First-principles data

monoclinic Ag3AuZn6 (P21/m) by r2SCAN meta-GGA → volume per atom 15.3 Å3/atom